Calculated properties

rVV10 predicts that ZrPt₃S₄Se₄ (P2/m) has a unit cell volume (Z = 1) of 260.0 Å³.
GGA-PBEsol gives HfW2C2 (Immm) a unit cell volume of 125.8 Å³ and a number of formula units Z of 2.
HSE gives W2Mo (Cmcm) a unit cell volume (Z = 4) of 188.1 Å³.
r²SCAN predicts that Ni₆GaTe₂ (Cmmm) has a unit cell volume (36 atoms) of 519.8 Å³.
SevenNet-l3i5 (machine-learned potential) gives MnFe₂Pt₄Co₅ (Pmmm) a unit cell volume (12 atoms) of 152.1 Å³ and a volume per atom of 12.67 Å³.
HSE gives CuAlO2 (I-42d) a unit cell volume (Z = 4) of 176.6 Å³.
GGA-PBE gives Cs₂PbSnBr₃Cl₃ (Cmmm) a unit cell volume (Z = 2) of 799.2 Å³.
r²SCAN predicts that CaAg₂Zn₂ (I4/mmm) has a unit cell volume of 403.8 Å³ and a number of atoms in the cell of 20.